Calculated properties

Task: estimate the DFT (LDA) result for a free-standing 2D crystal of Sn₃MgO₄ in I4mm, tetragonal (1 layer) (remark: doubtful).
Answer: surface electron affinity 2.72 eV

Task: estimate the DFT (PBEsol) result for a (112̄0) slab of ScKSe₂ in R3̄m, rhombohedral (3.9 Å film).
Answer: surface electron affinity 2.86 eV

Q: What does r2SCAN+rVV10 give for a (111) slab of C₄H₁₄MnN₈O₆ in P1̄, triclinic (terminated by H (out of CH₃N) over O, a half layer of H, a half layer of H, a half layer of H, O, N, CH₂N (out of CH₃N) and CH, from the bulk band edges)?
A: The surface electron affinity is 3.39 eV.

Q: What does hybrid DFT (HSE06) give for the (100) surface of SrPt2S4 in P21/m (ending in Sr over 2 S, from the bulk band edges)?
A: The surface electron affinity is 3.49 eV.